Calculations on elpasolite Cs2NaCeBr6 with r²SCAN+rVV10 yield a unit cell volume of 1487 Å³ and a number of formula units Z of 4.
Calculations on Mg2CdZn2O5 (No. 160) with MACE-MPA-0 (machine-learned potential) yield a unit cell volume (hexagonal axes) of 394.4 Å³, a number of formula units Z of 3 and a volume per atom of 13.15 Å³.
Calculations on PdCuIn2 (No. 123) with GGA-PBEsol yield a volume of the conventional unit cell of 67.16 Å³ and a number of atoms in the cell of 4.
With GGA-PBEsol, we obtain for HgInPb (No. 12) a unit cell volume of 325.8 Å³, a number of atoms in the cell of 12 and a volume per atom of 27.15 Å³.
Calculations on GeSb2Te4 (I-4m2) with PET-MAD-S 1.6 (machine-learned potential) yield a cell volume V (14 atoms) of 445.2 Å³.
With r²SCAN, we obtain for GeSi (No. 225) a unit-cell volume of 140.8 Å³ and a number of formula units Z of 4.
With GGA-PBEsol, we obtain for Ba3Zn2 (No. 164) a unit cell volume of 189.4 Å³ and a number of formula units Z of 1.
With GGA-PBEsol, we obtain for CoPd4Ni2Ag (P4mm) a volume of the unit cell of 106.9 Å³ and a number of formula units Z of 1.